First-principles data

Within r2SCAN+rVV10, tetragonal ZnSrSb2 [I4/mmm] is found to have a plasma frequency of 3.51 eV, a rms Fermi velocity of 9.59 ×10⁵ m/s, a resistivity times mean free path of 47.0 ×10⁻¹⁶ Ω m², a lowest plasma frequency of 0.64 eV, a highest plasma frequency of 4.28 eV and a resistivity times mean free path along best axis of 32.8 ×10⁻¹⁶ Ω m².
Within r2SCAN+rVV10, tetragonal Bi2CdAm [I4/mmm] is found to have a plasma frequency of 2.87 eV, a rms Fermi velocity of 4.60 ×10⁵ m/s, a resistivity times mean free path of 33.2 ×10⁻¹⁶ Ω m², a lowest plasma frequency of 1.28 eV, a highest plasma frequency of 3.39 eV and a resistivity times mean free path along best axis of 25.2 ×10⁻¹⁶ Ω m².
tetragonal Mn5Mo2WB2 [P4/mbm] was studied in DFT-r2SCAN, where its plasma frequency equals 2.58 eV, its rms Fermi velocity equals 2.19 ×10⁵ m/s, its resistivity times mean free path equals 17.5 ×10⁻¹⁶ Ω m², its lowest plasma frequency equals 1.97 eV, its highest plasma frequency equals 3.49 eV and its resistivity times mean free path along best axis equals 10.1 ×10⁻¹⁶ Ω m².
orthorhombic NbTi5 [Cmmm] was studied in DFT-r2SCAN, where its plasma frequency equals 2.70 eV, its rms Fermi velocity equals 1.94 ×10⁵ m/s, its resistivity times mean free path equals 14.7 ×10⁻¹⁶ Ω m², its lowest plasma frequency equals 2.41 eV, its highest plasma frequency equals 3.16 eV and its resistivity times mean free path along best axis equals 11.1 ×10⁻¹⁶ Ω m².
Within DFT-r2SCAN, monoclinic Ag4Cu2Sr3 [C2/m] is found to have a plasma frequency of 4.90 eV, a rms Fermi velocity of 8.17 ×10⁵ m/s, a resistivity times mean free path of 17.3 ×10⁻¹⁶ Ω m², a lowest plasma frequency of 3.86 eV, a highest plasma frequency of 5.37 eV and a resistivity times mean free path along best axis of 14.8 ×10⁻¹⁶ Ω m².
Within DFT-r2SCAN, orthorhombic V3Nb3Sb2 [Pmm2] is found to have a plasma frequency of 2.08 eV, a rms Fermi velocity of 2.77 ×10⁵ m/s, a resistivity times mean free path of 33.9 ×10⁻¹⁶ Ω m², a lowest plasma frequency of 2.01 eV, a highest plasma frequency of 2.21 eV and a resistivity times mean free path along best axis of 32.1 ×10⁻¹⁶ Ω m².
orthorhombic Fe5Y2Si4 [Fmmm] was studied in DFT-r2SCAN, where its plasma frequency equals 1.79 eV, its rms Fermi velocity equals 2.25 ×10⁵ m/s, its resistivity times mean free path equals 37.1 ×10⁻¹⁶ Ω m², its lowest plasma frequency equals 1.37 eV, its highest plasma frequency equals 2.02 eV and its resistivity times mean free path along best axis equals 31.1 ×10⁻¹⁶ Ω m².
Within DFT-r2SCAN, Ti4Ta2WMo2 [P-1] is found to have a plasma frequency of 4.05 eV, a rms Fermi velocity of 3.37 ×10⁵ m/s, a resistivity times mean free path of 11.2 ×10⁻¹⁶ Ω m², a lowest plasma frequency of 3.60 eV, a highest plasma frequency of 4.77 eV and a resistivity times mean free path along best axis of 8.36 ×10⁻¹⁶ Ω m².
Within DFT-r2SCAN, cubic InAgPdCa [F-43m] is found to have a plasma frequency of 6.73 eV, a rms Fermi velocity of 9.35 ×10⁵ m/s and a resistivity times mean free path of 10.4 ×10⁻¹⁶ Ω m².
tetragonal Al8Sc [I4/mmm] was studied in DFT-r2SCAN, where its plasma frequency equals 6.31 eV, its rms Fermi velocity equals 7.68 ×10⁵ m/s, its resistivity times mean free path equals 10.3 ×10⁻¹⁶ Ω m², its lowest plasma frequency equals 5.76 eV, its highest plasma frequency equals 6.57 eV and its resistivity times mean free path along best axis equals 9.61 ×10⁻¹⁶ Ω m².
Within DFT-r2SCAN, tetragonal AlZn2BaSi [I4mm] is found to have a plasma frequency of 4.34 eV, a rms Fermi velocity of 6.97 ×10⁵ m/s, a resistivity times mean free path of 19.5 ×10⁻¹⁶ Ω m², a lowest plasma frequency of 3.39 eV, a highest plasma frequency of 4.74 eV and a resistivity times mean free path along best axis of 17.4 ×10⁻¹⁶ Ω m².
Within DFT-r2SCAN, tetragonal AlZnPd14 [P4/mmm] is found to have a plasma frequency of 4.84 eV, a rms Fermi velocity of 3.60 ×10⁵ m/s, a resistivity times mean free path of 9.17 ×10⁻¹⁶ Ω m², a lowest plasma frequency of 4.34 eV, a highest plasma frequency of 5.07 eV and a resistivity times mean free path along best axis of 8.54 ×10⁻¹⁶ Ω m².
Within r2SCAN+rVV10, rhombohedral Bi2AuTe [R-3m] is found to have a plasma frequency of 8.50 eV, a rms Fermi velocity of 12.1 ×10⁵ m/s, a resistivity times mean free path of 8.64 ×10⁻¹⁶ Ω m², a lowest plasma frequency of 8.02 eV, a highest plasma frequency of 9.38 eV and a resistivity times mean free path along best axis of 7.10 ×10⁻¹⁶ Ω m².
tetragonal Zn2Ru4HfGe [P4/mmm] was studied in DFT-r2SCAN, where its plasma frequency equals 4.70 eV, its rms Fermi velocity equals 4.12 ×10⁵ m/s, its resistivity times mean free path equals 9.82 ×10⁻¹⁶ Ω m², its lowest plasma frequency equals 4.31 eV, its highest plasma frequency equals 4.89 eV and its resistivity times mean free path along best axis equals 9.23 ×10⁻¹⁶ Ω m².
triclinic Pt2Rh6Ru3 [P-1] was studied in DFT-r2SCAN, where its plasma frequency equals 5.68 eV, its rms Fermi velocity equals 4.04 ×10⁵ m/s, its resistivity times mean free path equals 6.73 ×10⁻¹⁶ Ω m², its lowest plasma frequency equals 5.29 eV, its highest plasma frequency equals 6.13 eV and its resistivity times mean free path along best axis equals 5.89 ×10⁻¹⁶ Ω m².
Within DFT-r2SCAN, orthorhombic GaIn3Ag [Cmce] is found to have a plasma frequency of 5.51 eV, a rms Fermi velocity of 8.58 ×10⁵ m/s, a resistivity times mean free path of 15.1 ×10⁻¹⁶ Ω m², a lowest plasma frequency of 5.13 eV, a highest plasma frequency of 5.83 eV and a resistivity times mean free path along best axis of 13.5 ×10⁻¹⁶ Ω m².
monoclinic PtPd6Ba2Si [C2/m] was studied in DFT-r2SCAN, where its plasma frequency equals 2.40 eV, its rms Fermi velocity equals 4.25 ×10⁵ m/s, its resistivity times mean free path equals 39.1 ×10⁻¹⁶ Ω m², its lowest plasma frequency equals 2.05 eV, its highest plasma frequency equals 2.63 eV and its resistivity times mean free path along best axis equals 32.7 ×10⁻¹⁶ Ω m².
Within DFT-r2SCAN, Hf3Zr2In3 [Pmmm] is found to have a plasma frequency of 3.24 eV, a rms Fermi velocity of 3.38 ×10⁵ m/s, a resistivity times mean free path of 17.1 ×10⁻¹⁶ Ω m², a lowest plasma frequency of 2.58 eV, a highest plasma frequency of 3.74 eV and a resistivity times mean free path along best axis of 13.5 ×10⁻¹⁶ Ω m².
Within DFT-r2SCAN, orthorhombic Pd2FeTe2 [Ibam] is found to have a plasma frequency of 2.86 eV, a rms Fermi velocity of 3.99 ×10⁵ m/s, a resistivity times mean free path of 27.6 ×10⁻¹⁶ Ω m², a lowest plasma frequency of 1.12 eV, a highest plasma frequency of 4.07 eV and a resistivity times mean free path along best axis of 13.5 ×10⁻¹⁶ Ω m².
Within DFT-r2SCAN, BaSrPd2Tl4 [Amm2] is found to have a plasma frequency of 3.95 eV, a rms Fermi velocity of 5.82 ×10⁵ m/s, a resistivity times mean free path of 19.7 ×10⁻¹⁶ Ω m², a lowest plasma frequency of 3.67 eV, a highest plasma frequency of 4.19 eV and a resistivity times mean free path along best axis of 17.3 ×10⁻¹⁶ Ω m².
hexagonal Ga3Zn3Ir2Rh [P-62m] was studied in DFT-r2SCAN, where its plasma frequency equals 5.51 eV, its rms Fermi velocity equals 6.70 ×10⁵ m/s, its resistivity times mean free path equals 11.3 ×10⁻¹⁶ Ω m², its lowest plasma frequency equals 3.94 eV, its highest plasma frequency equals 6.15 eV and its resistivity times mean free path along best axis equals 9.38 ×10⁻¹⁶ Ω m².
Within DFT-r2SCAN, orthorhombic Pt2Ni5Mn [Pbam] is found to have a plasma frequency of 5.02 eV, a rms Fermi velocity of 3.86 ×10⁵ m/s, a resistivity times mean free path of 11.0 ×10⁻¹⁶ Ω m², a lowest plasma frequency of 4.63 eV, a highest plasma frequency of 5.33 eV and a resistivity times mean free path along best axis of 9.46 ×10⁻¹⁶ Ω m².
cubic Al2Sc6N [Fm-3m] was studied in DFT-r2SCAN, where its plasma frequency equals 2.73 eV, its rms Fermi velocity equals 2.49 ×10⁵ m/s, its resistivity times mean free path equals 17.1 ×10⁻¹⁶ Ω m² and its spin polarisation of current equals 3 %.
hexagonal NiCaSi2 [P63/mmc] was studied in DFT-r2SCAN, where its plasma frequency equals 4.92 eV, its rms Fermi velocity equals 7.33 ×10⁵ m/s, its resistivity times mean free path equals 15.1 ×10⁻¹⁶ Ω m², its lowest plasma frequency equals 4.81 eV, its highest plasma frequency equals 5.13 eV and its resistivity times mean free path along best axis equals 13.1 ×10⁻¹⁶ Ω m².
Within DFT-r2SCAN, cubic Fe4VTa [F-43m] is found to have a plasma frequency of 3.12 eV, a rms Fermi velocity of 2.31 ×10⁵ m/s, a resistivity times mean free path of 13.7 ×10⁻¹⁶ Ω m² and a spin polarisation of current of 43 %.
Within DFT-r2SCAN, Y2Pd3Ga9 [C2/c] is found to have a plasma frequency of 2.73 eV, a rms Fermi velocity of 3.46 ×10⁵ m/s, a resistivity times mean free path of 24.9 ×10⁻¹⁶ Ω m², a lowest plasma frequency of 2.66 eV, a highest plasma frequency of 2.82 eV and a resistivity times mean free path along best axis of 24.2 ×10⁻¹⁶ Ω m².
Within DFT-r2SCAN, hexagonal Ru6YP4 [P-6m2] is found to have a plasma frequency of 3.13 eV, a rms Fermi velocity of 3.71 ×10⁵ m/s, a resistivity times mean free path of 20.1 ×10⁻¹⁶ Ω m², a lowest plasma frequency of 2.38 eV, a highest plasma frequency of 4.24 eV and a resistivity times mean free path along best axis of 10.6 ×10⁻¹⁶ Ω m².
Within DFT-r2SCAN, tetragonal Al2InZn2 [I4/mmm] is found to have a plasma frequency of 8.18 eV, a rms Fermi velocity of 14.3 ×10⁵ m/s, a resistivity times mean free path of 10.8 ×10⁻¹⁶ Ω m², a lowest plasma frequency of 5.61 eV, a highest plasma frequency of 9.20 eV and a resistivity times mean free path along best axis of 8.62 ×10⁻¹⁶ Ω m².
monoclinic NiTa2P [P21/m] was studied in DFT-r2SCAN, where its plasma frequency equals 3.63 eV, its rms Fermi velocity equals 4.09 ×10⁵ m/s, its resistivity times mean free path equals 15.9 ×10⁻¹⁶ Ω m², its lowest plasma frequency equals 2.91 eV, its highest plasma frequency equals 4.25 eV and its resistivity times mean free path along best axis equals 11.5 ×10⁻¹⁶ Ω m².
monoclinic MnLiBr4 [P2/m] was studied in r2SCAN+U+rVV10, where its plasma frequency equals 0.89 eV, its rms Fermi velocity equals 2.11 ×10⁵ m/s, its resistivity times mean free path equals 146 ×10⁻¹⁶ Ω m², its lowest plasma frequency equals 0.66 eV, its highest plasma frequency equals 1.08 eV and its resistivity times mean free path along best axis equals 86.5 ×10⁻¹⁶ Ω m².
Cu5Ag3 [P4/mmm] was studied in DFT-r2SCAN, where its plasma frequency equals 8.59 eV, its rms Fermi velocity equals 11.7 ×10⁵ m/s, its resistivity times mean free path equals 7.95 ×10⁻¹⁶ Ω m², its lowest plasma frequency equals 8.31 eV, its highest plasma frequency equals 8.73 eV and its resistivity times mean free path along best axis equals 7.51 ×10⁻¹⁶ Ω m².
triclinic AuAg3Se3 [P-1] was studied in DFT-r2SCAN, where its plasma frequency equals 2.11 eV, its rms Fermi velocity equals 2.95 ×10⁵ m/s, its resistivity times mean free path equals 35.6 ×10⁻¹⁶ Ω m², its lowest plasma frequency equals 0.95 eV, its highest plasma frequency equals 3.25 eV and its resistivity times mean free path along best axis equals 16.1 ×10⁻¹⁶ Ω m².